First-principles data

* SrZnOTe (space group P63mc): r²SCAN+rVV10 unit cell volume 185.0 Å³, number of formula units Z 2, volume per atom 23.13 Å³
* Ag1 Hf1 Li2 Na1 S4 (space group #111): r²SCAN+D3(BJ) unit cell volume (Z = 1) 214.1 Å³, volume per atom 23.79 Å³
* MgHfNi2 (space group Immm): r2SCAN meta-GGA unit cell volume (Z = 2) 117.1 Å³
* potassium metathioborate (space group #12): r²SCAN+rVV10 unit cell volume 353.3 Å³, number of atoms in the cell 16
* Ba1 Na6 O6 Sn2 (space group #148): r2SCAN meta-GGA unit cell volume (hexagonal axes) 734.4 Å³, number of atoms in the cell 45, volume per atom 16.32 Å³
* Ag3 Ba1 Sb2 (space group #12): r2SCAN meta-GGA unit cell volume 313.7 Å³, number of atoms in the cell 12
* N6 Ta5 W1 (space group #162): SevenNet-l3i5 (machine-learned potential) unit cell volume 129.8 Å³, number of formula units Z 1
* Al2 C2 Ca1 (space group #62): r2SCAN meta-GGA unit cell volume 252.4 Å³, number of atoms in the cell 20
* titanium(III) orthophosphate (space group #62): r²SCAN+U unit cell volume 287.5 Å³, number of atoms in the cell 24, volume per atom 11.98 Å³
* As5 Re3 Sb1 Sn1 (space group #64): r²SCAN+rVV10 unit cell volume 1433 Å³, number of formula units Z 8
* gallium monophosphide (space group #166): r²SCAN+D3(BJ) unit cell volume (hexagonal axes, Z = 6) 244.3 Å³
* C5 Sn3 (space group #215): SCAN unit cell volume (Z = 1) 103.0 Å³
* Ag3 Na3 Sb2 (space group #166): GGA-PBEsol unit cell volume (hexagonal axes, 24 atoms) 599.1 Å³
* Ge2 Si5 Sn1 (space group #156): HSE06 hybrid DFT unit cell volume 178.7 Å³, number of formula units Z 1
* Al4 Ga4 N1 P7 (space group #8): PBE+D3(BJ) unit cell volume (32 atoms) 608.3 Å³, volume per atom 19.01 Å³
* PtCu3 (space group P63/mmc): r2SCAN meta-GGA unit cell volume 100.0 Å³, number of atoms in the cell 8